Simulation summary

PBEsol predicts that ordered Al1.75Ga0.25NP in Pm has a unit cell volume (16 atoms) of 238.8 Å³. r2SCAN predicts that hexagonal Al4C4Si has a unit cell volume of 201.2 Å³, a number of atoms in the cell of 18 and a volume per atom of 11.18 Å³. SOGGA gives Hg4S3Te3Zn2 in P3m1 a unit cell volume (12 atoms) of 327.4 Å³. r2SCAN gives AuCo5La12 in C2/m a unit cell volume of 1018 Å³ and a number of formula units Z of 2. PBEsol gives F4GaH2K3 in C2/m a unit cell volume (Z = 2) of 316.6 Å³ and a volume per atom of 15.83 Å³. HSE06+D3 gives Pt4Te3Br4 in P-1 a unit cell volume (22 atoms) of 565.8 Å³. r2SCAN gives Ca3Mg2Ga in Cmmm a unit cell volume of 684.9 Å³ and a number of formula units Z of 4. PET-OMat-S (machine-learned potential) gives Cl3Cs in R-3m a unit cell volume (hexagonal axes) of 422.0 Å³ and a number of formula units Z of 3. PET-OMat-S (machine-learned potential) predicts that InGa4Sb5 in R3m has a unit cell volume (hexagonal axes, 30 atoms) of 939.5 Å³ and a volume per atom of 31.32 Å³. LDA predicts that In2GaSb3 in P3m1 has a unit cell volume of 190.6 Å³ and a number of atoms in the cell of 6. optPBE-vdW gives AlInLa in P6_3/mmc a unit cell volume of 159.4 Å³ and a number of atoms in the cell of 6. r2SCAN predicts that AlCo2Fe2 in R-3m has a unit cell volume (hexagonal axes) of 174.3 Å³, a number of atoms in the cell of 15 and a volume per atom of 11.62 Å³.